r2SCAN gives Co2PdTi3 (P4/mmm) an average volume per atom of 14 Å^3/atom. r2SCAN predicts that BaGa2Zn3 (C2/m) has an average volume per atom of 20 Å^3/atom. r2SCAN predicts that CaMn3O4 (Pmn2_1) has an average volume per atom of 14 Å^3/atom. r2SCAN predicts that Ag2MgS4Si (P-42m) has an average volume per atom of 22 Å^3/atom.